formula  space group  functional  result
Ca4Ti3O10  #61  r2SCAN+U+rVV10  conventional cell volume 789.5 Å³; number of atoms in the cell 68
CsK3Ag2Bi2  #6  PBE  cell volume (8 atoms) 315.8 Å³
CaTa2O6  Pnma  r2SCAN  volume of the unit cell 446.4 Å³; number of formula units Z 4
WIrGe  #216  PBEsol  unit-cell volume (Z = 4) 204.8 Å³